Calculated properties

At the DFT (r2SCAN) level, BeB2N2 (P3m1, No. 156) shows a density of 3.01 g/cm³, an energy above competing phases of 491 meV/atom and a cohesive energy of 5.81 eV/atom.
According to DFT (r2SCAN), Ti3Sc4O12 (P-1, No. 2) has a density of 4.20 g/cm³ and a cohesive energy of 6.98 eV/atom.
At the r2SCAN+U level, delafossite FeCuO2 (R-3m, No. 166) shows a density of 5.48 g/cm³ and an energy above competing phases of 7 meV/atom. As measured, it has a density of 5.52 g/cm³ (delafossite, synthetic).
According to r2SCAN+U, Li12Fe3SnH4P8O32 (P-1, No. 2) has a density of 3.18 g/cm³ and an energy above competing phases of 52 meV/atom.
At the DFT (r2SCAN) level, IrSi64 (P-43m) shows a density of 2.55 g/cm³.
At the DFT (r2SCAN) level, Rh2Cr (Cmcm, No. 63) shows a density of 11.04 g/cm³, a mean distance to the nearest neighbour of 2.605 Å, a lattice constant a of 2.670 Å, a lattice constant b of 13.74 Å, a lattice constant c of 4.226 Å and a mean distance from the Cr site to its 12 nearest neighbours of 2.633 Å.
According to DFT (r2SCAN), Al5W3 (Pmmm, No. 47) has a density of 9.474 g/cm³, a mean distance to the nearest neighbour of 2.667 Å, a lattice constant a of 3.507 Å, a lattice constant b of 4.222 Å, a lattice constant c of 8.127 Å and a mean distance from the W site to its 12 nearest neighbours of 2.790 Å.
At the DFT (r2SCAN) level, ordered Hf0.75Ti0.25N (P4/mmm, No. 123) shows a density of 11.88 g/cm³, a mean distance to the nearest neighbour of 2.190 Å, a lattice constant a of 3.161 Å, a lattice constant c of 8.941 Å and a mean distance from the Ti site to its 6 nearest neighbours of 2.226 Å.
According to DFT (r2SCAN), Co2PdMoGe2 (P4mm, No. 99) has a density of 9.551 g/cm³, a mean distance to the nearest neighbour of 2.398 Å, a lattice constant a of 3.663 Å, a lattice constant c of 6.032 Å and a mean distance from Co to its 12 nearest neighbours of 2.568 Å.
According to r2SCAN+U, beta-Ni2P2O7 has a density of 4.18 g/cm³ and an energy above competing phases of 10 meV/atom. In experiments on it, the density is 4.1698 g/cm³ (β, single crystal, 853 K, X-ray density, high-temperature Weissenberg X-ray).
At the r2SCAN+rVV10 level, Pd3MnBa2Sb4 (P-4m2, No. 115) shows a density of 7.69 g/cm³.
According to r2SCAN+rVV10, RuCu2Te3 (Pca21, No. 29) has a density of 8.38 g/cm³, an energy above competing phases of 85 meV/atom, a cohesive energy of 3.90 eV/atom and a states at Fermi level of 0.03 per eV per atom.
According to DFT (r2SCAN), InTcTi2 (P4/mmm, No. 123) has a density of 7.62 g/cm³, an energy above competing phases of -13 meV/atom, a cohesive energy of 4.97 eV/atom and a states at Fermi level of 0.33 per eV per atom.
At the DFT (PBEsol) level, Cd6S2TeSe3 (Cm) shows a density of 5.474 g/cm³, a mean distance to the nearest neighbour of 2.590 Å, a lattice constant a of 22.28 Å, a lattice constant b of 4.293 Å, a lattice constant c of 7.413 Å and a β of the conventional cell of 109.3 °.
According to DFT (r2SCAN), CaZr(PO4)2 (I-4m2) has a density of 3.95 g/cm³, an energy above competing phases of 12 meV/atom and a cohesive energy of 6.16 eV/atom.
At the DFT (r2SCAN) level, RuLa3Ge (Pm, No. 6) shows a density of 6.90 g/cm³.
At the DFT (r2SCAN) level, UCo2N2 (P21/c, No. 14) shows a density of 10.93 g/cm³, an energy above competing phases of 58 meV/atom, a cohesive energy of 5.78 eV/atom and a states at Fermi level of 0.53 per eV per atom.
According to DFT (r2SCAN), BiCa2SrN3 (Cmm2, No. 35) has a density of 3.91 g/cm³, an energy above competing phases of 69 meV/atom, a cohesive energy of 4.03 eV/atom and a states at Fermi level of 0.09 per eV per atom.
According to DFT (r2SCAN), ordered In0.25Ga0.75As0.25P0.75 (Amm2, No. 38) has a density of 4.601 g/cm³, a mean distance to the nearest neighbour of 2.411 Å, a lattice constant a of 3.961 Å, a lattice constant b of 7.964 Å, a lattice constant c of 11.25 Å and a mean distance from the P site to its 4 nearest neighbours of 2.422 Å.
At the r2SCAN+rVV10 level, Sn0.53Zn0.47O1.53 glass (remark: a learned potential made the glass) shows a density of 6.201 g/cm³, a Young's modulus of 109.543 GPa, a mean coordination of the cations of 5.160, a mean bond length of 2.037 Å and a formation energy of -1.686 eV/atom.
According to r2SCAN+U, MoTaSr2O6 (Fm-3m, No. 225) has a density of 6.85 g/cm³.
At the DFT (r2SCAN) level, rutile VO2 (P42/mnm, No. 136) shows a density of 4.702 g/cm³, a mean distance to the nearest neighbour of 1.913 Å, a lattice constant a of 4.545 Å, a lattice constant c of 2.836 Å and a shortest distance from V to another atom of 1.913 Å. Experimentally, VO2 (P42/mnm) has a density of 4.65 g/cm³ (tetragonal, theoretical density) and a = 4.555, c = 2.851 Å (rutile).
At the DFT (r2SCAN) level, Ca3SnC4N8 (R3m, No. 160) shows a density of 2.77 g/cm³, an energy above competing phases of 61 meV/atom and a cohesive energy of 5.60 eV/atom.
At the DFT (r2SCAN) level, AlFeMn2 (Imm2, No. 44) shows a density of 6.18 g/cm³, an energy above competing phases of 25 meV/atom, a cohesive energy of 3.84 eV/atom and a states at Fermi level of 0.42 per eV per atom.